[PBE] TiLuSO6 (P312): volume of the conventional unit cell = 99.38 Å³, number of formula units Z = 1
[r²SCAN] Ce2Ba2O5 (Pbam): cell volume = 352.4 Å³, number of atoms in the cell = 18